DFT results

With r2SCAN with spin–orbit coupling, we obtain for defect chalcopyrite cadmium gallium telluride an undoped thermopower S at 900 K with relaxation time inversely proportional to the DOS of -37 μV/K. With HSE06 with spin–orbit coupling, we obtain for TlScS2 in P6_3/mmc, #194 an undoped thermopower S at 900 K with relaxation time inversely proportional to the DOS of 710 μV/K. With r2SCAN with spin–orbit coupling, we obtain for NdZnSbO in P4/nmm, #129 (remark: The undoped crystal's own electrons and holes change the coefficient by 10 μV/K or more up to 10¹⁸ per cm³ at 300 K, up to 10¹⁹ at 600 K and up to 10²⁰ at 900 K, and the second set's often at heavier doping and lower temperature too. Those values, of which some even have their sign reversed, hang on the gap, and on giving electrons and holes the same relaxation time. r2SCAN usually makes a gap too narrow. In the DFT code and without spin-orbit coupling, HSE06 gives these bands a gap of 0.83 eV) an undoped thermopower S at 300 K with relaxation time inversely proportional to the DOS of -275 μV/K, an undoped thermopower S at 600 K with relaxation time inversely proportional to the DOS of -206 μV/K and an undoped thermopower S at 900 K with relaxation time inversely proportional to the DOS of -165 μV/K. Calculations on Ca2PdF6 in Cmce, #64 with r2SCAN with spin–orbit coupling (remark: The undoped crystal's own electrons and holes change the coefficient by 10 μV/K or more up to 10¹⁸ per cm³ at 900 K, and the second set's often at heavier doping and lower temperature too. Those values hang on the gap, and on giving electrons and holes the same relaxation time. r2SCAN usually makes a gap too narrow. HSE06 gives these bands a gap of 3.76 eV; The holes are so heavy that they may hop rather than move in bands, which the calculation assumes) yield an undoped thermopower S at 900 K with relaxation time inversely proportional to the DOS of -848 μV/K. With r2SCAN with spin–orbit coupling, we obtain for Cu2O (cuprous oxide) in Fd-3m, #227 (remark: The undoped crystal's own electrons and holes change the coefficient by 10 μV/K or more up to 10¹⁸ per cm³ at 900 K, and the second set's often at heavier doping and lower temperature too. Those values hang on the gap, and on giving electrons and holes the same relaxation time. r2SCAN usually makes a gap too narrow. HSE06 gives these bands a gap of 2.55 eV) an undoped thermopower S at 600 K with relaxation time inversely proportional to the DOS of -688 μV/K and an undoped thermopower S at 900 K with relaxation time inversely proportional to the DOS of -562 μV/K. Calculations on SrAg2SnSe2S2 in C2, #5 with r2SCAN with spin–orbit coupling (remark: The undoped crystal's own electrons and holes change the coefficient by 10 μV/K or more up to 10¹⁸ per cm³ at 600 K and up to 10¹⁹ at 900 K, and the second set's often at heavier doping and lower temperature too. Those values hang on the gap, and on giving electrons and holes the same relaxation time. r2SCAN usually makes a gap too narrow. HSE06 gives these bands a gap of 0.83 eV) yield an undoped thermopower S at 300 K with relaxation time inversely proportional to the DOS of -293 μV/K, an undoped thermopower S at 600 K with relaxation time inversely proportional to the DOS of -158 μV/K and an undoped thermopower S at 900 K with relaxation time inversely proportional to the DOS of -93 μV/K. Calculations on Ag3SbO4 in P4_122, #91 with r2SCAN with spin–orbit coupling (remark: The undoped crystal's own electrons and holes change the coefficient by 10 μV/K or more up to 10¹⁹ per cm³ at 300 K, up to 10²⁰ at 600 K and up to 10²¹ at 900 K, and the second set's often at heavier doping and lower temperature too. Those values, of which some even have their sign reversed, hang on the gap, and on giving electrons and holes the same relaxation time. r2SCAN usually makes a gap too narrow. HSE06 gives these bands a gap of 1.04 eV) yield an undoped thermopower S at 300 K with relaxation time inversely proportional to the DOS of -403 μV/K, an undoped thermopower S at 600 K with relaxation time inversely proportional to the DOS of -216 μV/K and an undoped thermopower S at 900 K with relaxation time inversely proportional to the DOS of -162 μV/K. Calculations on Rb3Au7 in Cmmm, #65 with HSE06 with spin–orbit coupling yield an undoped thermopower S at 300 K with relaxation time inversely proportional to the DOS of -5 μV/K, an undoped thermopower S at 600 K with relaxation time inversely proportional to the DOS of -6 μV/K and an undoped thermopower S at 900 K with relaxation time inversely proportional to the DOS of -3 μV/K. With r2SCAN with spin–orbit coupling, we obtain for BaSr2Bi2 in P-3m1, #164 (remark: The undoped crystal's own electrons and holes change the coefficient by 10 μV/K or more up to 10¹⁸ per cm³ at 900 K, and the second set's often at heavier doping and lower temperature too. Those values hang on the gap, and on giving electrons and holes the same relaxation time. r2SCAN usually makes a gap too narrow. HSE06 gives these bands a gap of 1.01 eV) an undoped thermopower S at 900 K with relaxation time inversely proportional to the DOS of -197 μV/K. Calculations on Sn4GeTe4Se in R3m, #160 with HSE06 with spin–orbit coupling yield an undoped thermopower S at 900 K with relaxation time inversely proportional to the DOS of 43 μV/K. Calculations on Cd2Ge2As3P in C2, #5 with r2SCAN with spin–orbit coupling (remark: The undoped crystal's own electrons and holes change the coefficient by 10 μV/K or more up to 10¹⁸ per cm³ at 600 K and up to 10¹⁹ at 900 K, and the second set's often at heavier doping and lower temperature too. Those values hang on the gap, and on giving electrons and holes the same relaxation time. r2SCAN usually makes a gap too narrow. HSE06 gives these bands a gap of 0.83 eV) yield an undoped thermopower S at 300 K with relaxation time inversely proportional to the DOS of -701 μV/K, an undoped thermopower S at 600 K with relaxation time inversely proportional to the DOS of -350 μV/K and an undoped thermopower S at 900 K with relaxation time inversely proportional to the DOS of -224 μV/K. With r2SCAN with spin–orbit coupling, we obtain for ErPdP in Pnma, #62 (remark: The undoped crystal's own electrons and holes change the coefficient by 10 μV/K or more up to 10¹⁹ per cm³ at 300 K, up to 10²⁰ at 600 K and up to 10²⁰ at 900 K, and the second set's often at heavier doping and lower temperature too. Those values, of which some even have their sign reversed, hang on the overlap, and on giving electrons and holes the same relaxation time. r2SCAN can close a real gap. In the DFT code and without spin-orbit coupling, HSE06 gives these bands no gap) an undoped thermopower S at 300 K with relaxation time inversely proportional to the DOS of 26 μV/K, an undoped thermopower S at 600 K with relaxation time inversely proportional to the DOS of 47 μV/K and an undoped thermopower S at 900 K with relaxation time inversely proportional to the DOS of 53 μV/K. With HSE06 with spin–orbit coupling, we obtain for Sr4Sn4O11 in Pm, #6 an undoped thermopower S at 600 K with relaxation time inversely proportional to the DOS of -550 μV/K and an undoped thermopower S at 900 K with relaxation time inversely proportional to the DOS of -385 μV/K. Calculations on Cu2SnSeS2 in Cmc21 with r2SCAN with spin–orbit coupling (remark: The undoped crystal's own electrons and holes change the coefficient by 10 μV/K or more up to 10¹⁹ per cm³ at 300 K, up to 10²⁰ at 600 K and up to 10²⁰ at 900 K, and the second set's often at heavier doping and lower temperature too. Those values, of which some even have their sign reversed, hang on the gap, and on giving electrons and holes the same relaxation time. r2SCAN usually makes a gap too narrow. HSE06 gives these bands a gap of 0.60 eV) yield an undoped thermopower S at 300 K with relaxation time inversely proportional to the DOS of -53 μV/K, an undoped thermopower S at 600 K with relaxation time inversely proportional to the DOS of -32 μV/K and an undoped thermopower S at 900 K with relaxation time inversely proportional to the DOS of -25 μV/K. Calculations on Ga3AsSe3 in Cm, #8 with r2SCAN with spin–orbit coupling (remark: The undoped crystal's own electrons and holes change the coefficient by 10 μV/K or more up to 10¹⁸ per cm³ at 900 K, and the second set's often at heavier doping and lower temperature too. Those values hang on the gap, and on giving electrons and holes the same relaxation time. r2SCAN usually makes a gap too narrow. HSE06 gives these bands a gap of 1.31 eV) yield an undoped thermopower S at 600 K with relaxation time inversely proportional to the DOS of -646 μV/K and an undoped thermopower S at 900 K with relaxation time inversely proportional to the DOS of -421 μV/K. Calculations on Nb2Ru3Sn2 in R3m with HSE06 with spin–orbit coupling yield an undoped thermopower S at 600 K with relaxation time inversely proportional to the DOS of -511 μV/K and an undoped thermopower S at 900 K with relaxation time inversely proportional to the DOS of -355 μV/K.